Computed values

1. rhombohedral ScTi₆B₄N₅ (R3m, rhombohedral): PBEsol magnetic moment per atom 0.0 μB per atom
2. orthorhombic LaYNiRh (Amm2, orthorhombic): r²SCAN main component V_zz of the EFG tensor at Ni 4.53 ×10²¹ V/m², nickel electric field gradient (EFG) asymmetry parameter 0.64, magnitude of the Ni quadrupole coupling constant 17.7 MHz, highest ν_NQR(Ni) 9.45 MHz, main component V_zz of the EFG tensor at Rh -5.16 ×10²¹ V/m², rhodium electric field gradient (EFG) asymmetry parameter 0.24
3. Sm3GaO6 (Cmc21): r²SCAN maximum squared thickness-shear coupling factor 1.6 %, largest effective e_31 of a substrate-clamped film 0.38 C/m², maximum piezoelectric energy-harvesting figure of merit (FOM) 1.2 GPa
4. wurtzite MgTe: AM05 lowest zone-center optical phonon frequency (negative if imaginary) 38.53 cm-1, direction-averaged optical dielectric constant 5.459, orientationally averaged refractive index in the long-wavelength limit 2.337, Δn (n_e − n_o) 0.026